Computed values

tetragonal Ta-Fe-Pd compound TaFePd6 (space group P4/mmm); r2SCAN meta-GGA; log moment slope with log volume 0.17; hydrostatic bulk modulus 205 GPa
tetragonal Sr2CuPdO4 (strontium copper palladium oxide) (space group P4/mmm); r2SCAN meta-GGA; log moment slope with log volume 0.29; hydrostatic bulk modulus 115 GPa
monoclinic Sr2ZrMoO6 (strontium zirconium molybdenum oxide) (space group P2_1/c); r2SCAN+U; log moment slope with log volume 0.22; hydrostatic bulk modulus 167 GPa
orthorhombic Mn-Pt-Au compound Mn3Pt4Au (space group Pmmm); r2SCAN meta-GGA; log moment slope with log volume 0.39; hydrostatic bulk modulus 187 GPa
Y5Rh2Au (space group I4/mcm); r2SCAN meta-GGA; log moment slope with log volume 1.48; hydrostatic bulk modulus 72.6 GPa
MnGa2SbO8 (space group Cmmm); r2SCAN+U; log moment slope with log volume 0.95; hydrostatic bulk modulus 205 GPa
orthorhombic CoZr6N4 (cobalt zirconium nitride) (space group Cmcm); r2SCAN meta-GGA; log moment slope with log volume 8.30; hydrostatic bulk modulus 200 GPa
tetragonal V-Co-Ga compound V3Co4Ga (space group P4/mmm); r2SCAN meta-GGA; log moment slope with log volume 0.58; hydrostatic bulk modulus 207 GPa
tetragonal Ba2Rh3IrSb4 (barium rhodium iridium antimonide) (space group P-4m2); r2SCAN meta-GGA; log moment slope with log volume 2.26; hydrostatic bulk modulus 95.2 GPa
orthorhombic Ti-Co-Pt-Cu compound TiCoPtCu (space group Pmmm); r2SCAN meta-GGA; log moment slope with log volume 10.3; hydrostatic bulk modulus 171 GPa
tetragonal TiFe6Ge (titanium iron germanide) (space group P4/mmm); r2SCAN meta-GGA; log moment slope with log volume 0.96; hydrostatic bulk modulus 145 GPa
tetragonal Ba-Al compound Ba5Al (space group P4/mmm); r2SCAN meta-GGA; log moment slope with log volume 0.03; hydrostatic bulk modulus 11.2 GPa